MgAs4 in P21/c by r²SCAN → energy separation ΔE to the next valence band 0.69 eV
SrHf(BO3)2 in R-3 by r²SCAN → energy separation ΔE to the next valence band 0.28 eV
C16H20S2Si2 in P21/c by r2SCAN+rVV10 → energy separation ΔE to the next valence band 0.00 eV
Sr3SnAt2 in Immm by r2SCAN+rVV10 → energy separation ΔE to the next valence band 0.65 eV
Ba4As2ICl in P2/m by r2SCAN+rVV10 → energy separation ΔE to the next valence band 0.02 eV
Na5Al(PO4)2F2 in P-3 by r²SCAN → energy separation ΔE to the next valence band 0.01 eV
KNOF2 in Pnma by r²SCAN → energy separation ΔE to the next valence band 0.00 eV
Cs2MgGeS4 in Fddd by r2SCAN+rVV10 → energy separation ΔE to the next valence band 0.00 eV
Sr2GeS8O28 in P21/c by r²SCAN → energy separation ΔE to the next valence band 0.00 eV